First-principles data

GW (G0W0@PBE) gives Al2BAs3 [P3m1] (+3.6% shear strain between [1-100] and [0001]) a theoretical smallest direct gap of 1.019 eV. r²SCAN predicts that Al1 H1 Te1 [No. 98] has a magnetic moment of 0.00 μB/atom. r2SCAN+rVV10 predicts that antiperovskite Ag3SBr has a density of 6.39 g/cm³, an energy above competing phases of 74 meV/atom and a cohesive energy of 2.98 eV/atom. r²SCAN predicts that In2 Os4 P1 Pt4 [No. 123] has a density of 17.48 g/cm³, an energy above competing phases of 389 meV/atom, a cohesive energy of 5.76 eV/atom and a states at Fermi level of 0.64 per eV per atom.